Simulation summary

Task: estimate the r2SCAN+rVV10 shifted to the HSE06 gap result for CsDySnBr6 (cesium dysprosium tin bromide) (space group P312) (remark: 4f levels left out).
Answer: onset of direct absorption at 1 per μm 4.19 eV, calculated onset above band gap 0.01 eV, onset of direct absorption at 10 per μm 4.28 eV, direct absorption at 589 nm 0.00 per μm and efficiency of an ideal solar cell 0.5 μm thick by direct absorption 0.0 %

Q: What does r2SCAN shifted to the HSE06 gap+SOC give for BaPb2IF5 (space group P4/nmm)?
A: The onset of direct absorption at 1 per μm is 3.57 eV, the calculated onset above band gap is 0.16 eV, the onset of direct absorption at 10 per μm is 3.95 eV, the direct absorption at 589 nm is 0.00 per μm and the efficiency of an ideal solar cell 0.5 μm thick by direct absorption is 0.9 %.

Task: estimate the r2SCAN shifted to the HSE06 gap result for Na2Zn(SeO4)2·2H2O (space group P-1).
Answer: onset of direct absorption at 1 per μm 6.09 eV, calculated onset above band gap 0.64 eV, onset of direct absorption at 10 per μm 6.75 eV, direct absorption at 589 nm 0.00 per μm and efficiency of an ideal solar cell 0.5 μm thick by direct absorption 0.0 %

Q: What does r2SCAN+U shifted to the HSE06 gap give for alpha-FeSO4 (space group Cmcm)?
A: The onset of direct absorption at 1 per μm is 4.36 eV, the calculated onset above band gap is 0.15 eV, the onset of direct absorption at 10 per μm is 6.09 eV, the direct absorption at 589 nm is 0.00 per μm and the efficiency of an ideal solar cell 0.5 μm thick by direct absorption is 0.0 %.

Q: What does r2SCAN shifted to the HSE06 gap give for BaCaAl4O8 (space group Imm2)?
A: The onset of direct absorption at 1 per μm is 6.89 eV, the calculated onset above band gap is 0.54 eV, the onset of direct absorption at 10 per μm is 7.47 eV, the direct absorption at 589 nm is 0.00 per μm and the efficiency of an ideal solar cell 0.5 μm thick by direct absorption is 0.0 %.

Q: What does r2SCAN shifted to the HSE06 gap give for TlAlCr2O8 (thallium aluminum chromium oxide) (space group C2/m)?
A: The onset of direct absorption at 1 per μm is 3.65 eV, the calculated onset above band gap is 0.14 eV, the onset of direct absorption at 10 per μm is 3.74 eV, the direct absorption at 589 nm is 0.00 per μm and the efficiency of an ideal solar cell 0.5 μm thick by direct absorption is 0.7 %.

Task: estimate the r2SCAN+rVV10 shifted to the HSE06 gap result for RaSnF4 (radium tin fluoride) (space group P4/nmm).
Answer: onset of direct absorption at 1 per μm 4.51 eV, calculated onset above band gap 0.05 eV, onset of direct absorption at 10 per μm 4.53 eV, direct absorption at 589 nm 0.00 per μm and efficiency of an ideal solar cell 0.5 μm thick by direct absorption 0.0 %

Q: What does r2SCAN shifted to the HSE06 gap give for Rb2ThSi3O9 (space group P6_3/m)?
A: The onset of direct absorption at 1 per μm is 7.45 eV, the calculated onset above band gap is 1.19 eV, the onset of direct absorption at 10 per μm is 7.84 eV, the direct absorption at 589 nm is 0.00 per μm and the efficiency of an ideal solar cell 0.5 μm thick by direct absorption is 0.0 %.

Q: What does r2SCAN+rVV10 shifted to the HSE06 gap give for Na2MgTe2 (sodium magnesium telluride) (space group Ibam)?
A: The onset of direct absorption at 1 per μm is 3.09 eV, the calculated onset above band gap is 0.13 eV, the onset of direct absorption at 10 per μm is 3.84 eV, the direct absorption at 589 nm is 0.00 per μm and the efficiency of an ideal solar cell 0.5 μm thick by direct absorption is 3.9 %.

Task: estimate the r2SCAN shifted to the HSE06 gap result for BaZn(CO3)F2 (space group P6_3/m).
Answer: onset of direct absorption at 1 per μm 7.75 eV, calculated onset above band gap 0.60 eV, onset of direct absorption at 10 per μm 8.71 eV, direct absorption at 589 nm 0.00 per μm and efficiency of an ideal solar cell 0.5 μm thick by direct absorption 0.0 %

Task: estimate the r2SCAN+rVV10 shifted to the HSE06 gap result for C2H7NO3S (space group P21/c).
Answer: onset of direct absorption at 1 per μm 8.32 eV, calculated onset above band gap 0.49 eV, onset of direct absorption at 10 per μm 8.69 eV, direct absorption at 589 nm 0.00 per μm and efficiency of an ideal solar cell 0.5 μm thick by direct absorption 0.0 %

Task: estimate the r2SCAN+U shifted to the HSE06 gap result for Li4MnHfO6 (space group C2).
Answer: onset of direct absorption at 1 per μm 4.34 eV, calculated onset above band gap 0.32 eV, onset of direct absorption at 10 per μm 4.44 eV, direct absorption at 589 nm 0.00 per μm and efficiency of an ideal solar cell 0.5 μm thick by direct absorption 0.0 %

Task: estimate the r2SCAN+U+rVV10 shifted to the HSE06 gap result for HgCoCl4 (space group P-42c).
Answer: onset of direct absorption at 1 per μm 3.66 eV, calculated onset above band gap 0.34 eV, onset of direct absorption at 10 per μm 4.38 eV, direct absorption at 589 nm 0.00 per μm and efficiency of an ideal solar cell 0.5 μm thick by direct absorption 0.6 %

Q: What does r2SCAN+rVV10 shifted to the HSE06 gap give for C9H14BrCl3 (space group P-1)?
A: The onset of direct absorption at 1 per μm is 5.60 eV, the calculated onset above band gap is 0.06 eV, the onset of direct absorption at 10 per μm is 6.66 eV, the direct absorption at 589 nm is 0.00 per μm and the efficiency of an ideal solar cell 0.5 μm thick by direct absorption is 0.0 %.

Q: What does r2SCAN shifted to the HSE06 gap give for CaHf(AsO4)2 (space group I-4m2)?
A: The onset of direct absorption at 1 per μm is 6.08 eV, the calculated onset above band gap is 0.38 eV, the onset of direct absorption at 10 per μm is 6.91 eV, the direct absorption at 589 nm is 0.00 per μm and the efficiency of an ideal solar cell 0.5 μm thick by direct absorption is 0.0 %.

Q: What does r2SCAN shifted to the HSE06 gap give for Cs2Sc2Sb2O7 (space group P-3m1)?
A: The onset of direct absorption at 1 per μm is 4.84 eV, the calculated onset above band gap is 0.18 eV, the onset of direct absorption at 10 per μm is 4.97 eV, the direct absorption at 589 nm is 0.00 per μm and the efficiency of an ideal solar cell 0.5 μm thick by direct absorption is 0.0 %.

Q: What does r2SCAN+rVV10 shifted to the HSE06 gap give for K3Ba2US6 (potassium barium uranium sulfide) (space group C2/m)?
A: The onset of direct absorption at 1 per μm is 3.31 eV, the calculated onset above band gap is 0.51 eV, the onset of direct absorption at 10 per μm is 3.58 eV, the direct absorption at 589 nm is 0.00 per μm and the efficiency of an ideal solar cell 0.5 μm thick by direct absorption is 2.4 %.

Task: estimate the r2SCAN shifted to the HSE06 gap result for CsH2ClF8 (space group P-1).
Answer: onset of direct absorption at 1 per μm 3.98 eV, calculated onset above band gap 0.00 eV, onset of direct absorption at 10 per μm 4.01 eV, direct absorption at 589 nm 0.00 per μm and efficiency of an ideal solar cell 0.5 μm thick by direct absorption 0.0 %

Task: estimate the r2SCAN+rVV10 shifted to the HSE06 gap result for CaPb2O2Br2 (space group C2/m).
Answer: onset of direct absorption at 1 per μm 3.49 eV, calculated onset above band gap 0.10 eV, onset of direct absorption at 10 per μm 4.61 eV, direct absorption at 589 nm 0.00 per μm and efficiency of an ideal solar cell 0.5 μm thick by direct absorption 1.2 %

Task: estimate the r2SCAN+rVV10 shifted to the HSE06 gap result for C2H3CuN4 (space group P21/c).
Answer: onset of direct absorption at 1 per μm 4.19 eV, calculated onset above band gap 0.16 eV, onset of direct absorption at 10 per μm 4.76 eV, direct absorption at 589 nm 0.00 per μm and efficiency of an ideal solar cell 0.5 μm thick by direct absorption 0.0 %

Q: What does r2SCAN+rVV10 shifted to the HSE06 gap give for ordered Cs2Sn0.5Si0.5Se3 (space group Cm)?
A: The onset of direct absorption at 1 per μm is 2.99 eV, the calculated onset above band gap is 0.21 eV, the onset of direct absorption at 10 per μm is 3.63 eV, the direct absorption at 589 nm is 0.00 per μm and the efficiency of an ideal solar cell 0.5 μm thick by direct absorption is 4.8 %.

Q: What does r2SCAN shifted to the HSE06 gap give for K3NpO4(OH)2·2H2O (space group P21/c)?
A: The onset of direct absorption at 1 per μm is 4.63 eV, the calculated onset above band gap is 0.92 eV, the onset of direct absorption at 10 per μm is 4.80 eV, the direct absorption at 589 nm is 0.00 per μm and the efficiency of an ideal solar cell 0.5 μm thick by direct absorption is 0.1 %.

Q: What does r2SCAN shifted to the HSE06 gap give for RbAgAc2F8 (rubidium silver actinium fluoride) (space group Pmmm)?
A: The onset of direct absorption at 1 per μm is 7.70 eV, the calculated onset above band gap is 2.29 eV, the onset of direct absorption at 10 per μm is 8.02 eV, the direct absorption at 589 nm is 0.00 per μm and the efficiency of an ideal solar cell 0.5 μm thick by direct absorption is 0.0 %.

Task: estimate the r2SCAN+rVV10 shifted to the HSE06 gap result for Cs(NH3)2Cl (space group C2/c).
Answer: onset of direct absorption at 1 per μm 6.00 eV, calculated onset above band gap 0.09 eV, onset of direct absorption at 10 per μm 6.93 eV, direct absorption at 589 nm 0.00 per μm and efficiency of an ideal solar cell 0.5 μm thick by direct absorption 0.0 %